DFT results

We ran r²SCAN on matteuccite (NaHSO₄·H₂O) (remark: without LO-TO splitting) and found that its ω_max(Γ) is 3610 cm^-1.
When a substitutional fluorine impurity at the oxygen site in BiSc(BO₃)₂ (R-3) (under the most favorable growth conditions for the defect) is calculated with r²SCAN with HSE06 band edges (remark: further charges may be stable), the E_form (EF at midgap) is 1.26 eV.
When La₂MgTeSe₃ (Pnma) is calculated with r²SCAN, the bulk modulus K is 32 GPa.
We ran r²SCAN on BaPdAuIn2 (P4/nmm) and found that its spectral reflectance R(λ) at 450 nm is 49 %, its spectral reflectance R(λ) at 550 nm is 66 %, its spectral reflectance R(λ) at 633 nm is 70 % and its spectral reflectance R(λ) at 650 nm is 71 %.
We ran r²SCAN on Sn₇Se₂Te₅ (C2/m) (+3% [100]/[010] shear strain) (remark: doubtful: differences from other cells or methods may come from unequal k-meshes, smearings or other settings) and found that its wavenumber of the lowest-lying optical phonon at the Brillouin zone centre (negative if imaginary) is -61.21 cm^-1.
We ran LDA on Ru₄CoIr₇ (C2) (-1.2% uniaxial deformation along [010]) and found that its calculated band gap is 0.00 eV.
We ran r²SCAN on Sr₃Au₄ (R-3) and found that its average Bader volume per Sr atom is 19.0 Å³ and its average Bader volume per Au atom is 32.7 Å³.
When Ti₆Ge₅ (Ibam) is calculated with r²SCAN, the pressure shift rate of the highest-frequency vibrational mode is 4.3 cm-1/GPa, the mode Grüneisen parameter γ of the highest optical phonon is 1.57, the minimum of −∂ln ωi/∂ln V over modes with ωi ≥ 50 cm-1 is 0.7 and the bulk modulus of elasticity is 138 GPa.
When Co₃Ni₃Cu (P6₃/m) is calculated with r²SCAN, the cell volume per atom is 10.8 Å³ per atom.
We ran r²SCAN+rVV10 on Y₅Sb₄ (P6₃/mcm) and found that its net spin moment with SOC is 1.93 μB per formula unit.
We ran r²SCAN on Hf₃Zr₃CrBi₂ (P-62m) and found that its 5d-projected local density of states at the Fermi level per eV per hafnium atom is 0.68, its 4d-projected local density of states at the Fermi level per eV per zirconium atom is 0.92, its 3d-projected local density of states at the Fermi level per eV per chromium atom is 0.72, its 6s-projected local density of states at the Fermi level per eV per bismuth atom is 0.004 and its 6p-projected local density of states at the Fermi level per eV per bismuth atom is 0.075.
We ran r²SCAN+SOC on BiMnSe₂ (R-3m) and found that its magnetocrystalline anisotropy constant is 2.79 MJ/m³, its magnetocrystalline anisotropy (MCA) is 1.7 meV per magnetic atom, its magnetocrystalline anisotropy field μ₀H_A is 15 T, its dimensionless magnetic hardness (κ) is 3.97, its upper bound on (BH)_max is 44 kJ/m³ and its spin magnetization μ₀M is 0.47 T.